1. orthorhombic MgO₂ [Pnnm, #58]: PET-OMat-S (machine-learned potential) unit cell volume (Z = 2) 59.58 Å³, volume per atom 9.930 Å³
2. tetragonal KNi₄Sn₂ [I4/mcm, #140]: PBE unit cell volume (28 atoms) 489.7 Å³, volume per atom 17.49 Å³
3. K2MoO4 [Fddd]: PBEsol unit cell volume (Z = 8) 1077 Å³, volume per atom 19.24 Å³
4. orthorhombic TiPd₃ [Pmmn, #59]: r2SCAN unit cell volume (Z = 2) 119.1 Å³